First-principles data

1. Ca4SiN4 [P21/c], temperature: 300 K: r2SCAN meta-GGA phonon thermal conductivity in the a direction inside one 100 nm grain 3.1 W/mK, single-grain lattice thermal conductivity κl (b axis, 100 nm grain) 2.4 W/mK, lattice thermal conductivity along the c axis within a single 100 nm grain 2.2 W/mK
2. LiH2C5O4 [P-1], electrons: r²SCAN + spin-orbit coupling (remark: The electrons are so heavy that they may hop rather than move in bands, which the calculation assumes) absolute Seebeck coefficient S(T = 900 K) at doping level N = 1e+18 cm⁻³ -763 uV/K, absolute Seebeck coefficient S(T = 900 K) at doping level N = 1e+19 cm⁻³ -564 uV/K, absolute Seebeck coefficient S(T = 900 K) at doping level N = 1e+20 cm⁻³ -365 uV/K, absolute Seebeck coefficient S(T = 900 K) at doping level N = 1e+21 cm⁻³ -157 uV/K
3. hydrazoic acid [Cc]: r²SCAN+rVV10 compression modulus 13 GPa
4. manganese aluminum boride [P4/mbm]: r2SCAN meta-GGA minimum B–B interatomic distance 1.81 Å, nearest-neighbour Mn–B distance 2.15 Å, nearest-neighbour Al–B distance 2.25 Å
5. Fe3(PO4)2(OH)2 [P21/c], temperature: 600 K: r²SCAN+U phonon frequency below which 50% of the heat is carried 74 1/cm, phonon frequency below which 90% of the heat is carried 230 1/cm
6. Ba3TaAs3O [Pnma]: r²SCAN+rVV10 compression modulus 42 GPa
7. La2MgZn4Si3 [P-4m2]: r2SCAN meta-GGA average Bader volume per La atom 22.7 Å³, average Bader volume per Mg atom 6.6 Å³, average Bader volume per Zn atom 18.0 Å³, average Bader volume per Si atom 22.6 Å³
8. Cm2Cu2I [P-6m2]: r²SCAN+rVV10 I-site Vzz 9.22 ×10²¹ V/m², ηQ(I) 0.02, absolute value of the nuclear quadrupole coupling constant of iodine 153 MHz, max. NQR freq. (I) 46.0 MHz
9. ErGa [Cmcm], (010) surface, ending in Er over Ga: r2SCAN meta-GGA surface energy per unit area 0.92 J m⁻²
10. U3Pd3Sb4 [I-43d]: r2SCAN meta-GGA calculated band gap 0.18 eV
11. ScZr12Al3 [P4/mmm]: r2SCAN meta-GGA free-carrier plasma frequency 2.73 eV, √⟨v_F²⟩ 2.40 ×10⁵ m/s, product of resistivity and mean free path 17.6 ×10⁻¹⁶ Ω m², minimum plasma energy ħω_p 2.31 eV, maximum plasma frequency 2.92 eV, electrical resistivity times electron mean free path (ρ·λ) for transport along the best axis 15.3 ×10⁻¹⁶ Ω m²
12. tungsten oxytetrabromide [I4], temperature: 300 K: r²SCAN+rVV10 phonon frequency below which 50% of the heat is carried 48 1/cm, phonon frequency below which 90% of the heat is carried 778 1/cm